{"compound": "P63/mmc Ta2GaC(0001) on P-3m1 CaI2(0001)", "method": "r²SCAN+rVV10 with HSE06 band edges", "remark": "this method failed a lab check: a barrier's change between two metals on one substrate", "Schottky barrier height for electrons [eV]": 1.25, "Schottky barrier height for holes [eV]": 3.03}
{"compound": "CoGa (111) (Pm-3m)/RbHoO₂ (0001) (R-3m) Schottky contact", "method": "r²SCAN+rVV10 with HSE06 band edges", "remark": "this method failed a lab check: a barrier's change between two metals on one substrate; 4f levels left out", "Schottky barrier height for electrons [eV]": 4.34, "Schottky barrier height for holes [eV]": 0.72}
{"compound": "WSi₂ on 6H-SiC (000-1)", "method": "r²SCAN with HSE06 band edges", "remark": "this method failed its lab check", "Schottky barrier height for electrons [eV]": 0.98, "Schottky barrier height for holes [eV]": 1.92}
{"compound": "amorphous ZrO2 on monolayer WSe2", "method": "r²SCAN with hybrid band edges", "remark": "a learned potential made the glass; this method failed its lab check", "conduction-edge offset (insulator relative to the semiconductor) [eV]": 1.111, "valence-edge offset (barrier for holes) [eV]": 2.574}
{"compound": "ZrGe₂ (001) (Cmcm)/AgGaTe₂ (101) (I-42d) Schottky contact", "method": "r²SCAN+rVV10 with HSE06 band edges", "remark": "this method failed a lab check: a barrier's change between two metals on one substrate", "Schottky barrier height for electrons [eV]": 0.27, "Schottky barrier height for holes [eV]": 0.79}
{"compound": "Ni₂Si on Cd₂SeTe (001)", "method": "r²SCAN with HSE06 band edges", "remark": "this method failed a lab check: a barrier's change between two contacts on one III–V crystal; this method failed a lab check: a barrier's change between two nitrides or other such compounds on Si or Ge", "Schottky barrier height for electrons [eV]": -0.06, "Schottky barrier height for holes [eV]": 1.16}
{"compound": "Zr3Au on Si(001)", "method": "r²SCAN with HSE06 band edges", "remark": "this method failed its lab check", "Schottky barrier height for electrons [eV]": 0.30, "Schottky barrier height for holes [eV]": 0.82}
{"compound": "GaN with a CaHfO₃ overlayer", "method": "r²SCAN with hybrid band edges", "remark": "a learned potential made the glass; this method failed a lab check: barrier for electrons", "conduction-edge offset (insulator relative to the semiconductor) [eV]": 1.64}
{"compound": "LuIr₂ (110) (Fd-3m)/MgSiN₂ (010) (Pna2₁) Schottky contact", "method": "r²SCAN+rVV10 with HSE06 band edges", "remark": "this method failed a lab check: a barrier's change between two metals on one substrate", "Schottky barrier height for electrons [eV]": 2.84, "Schottky barrier height for holes [eV]": 2.74}
{"compound": "Rh (001)/rutile-structured SiO₂ (110)", "method": "r²SCAN+rVV10 with HSE06 band edges", "Schottky barrier height for electrons [eV]": 3.92}
{"compound": "Cr (111) (Im-3m)/HfS₂ (0001) (P-3m1) Schottky contact", "method": "r²SCAN+rVV10 with HSE06 band edges", "remark": "this method failed a lab check: a barrier's change between two metals on one substrate", "Schottky barrier height for electrons [eV]": 0.25, "Schottky barrier height for holes [eV]": 1.60}
{"compound": "Y on GaP (001)", "method": "r²SCAN with HSE06 band edges", "remark": "this method failed a lab check: a barrier's change between two contacts on one III–V crystal; this method failed a lab check: a barrier's change between two nitrides or other such compounds on Si or Ge", "Schottky barrier height for electrons [eV]": 0.79, "Schottky barrier height for holes [eV]": 1.44}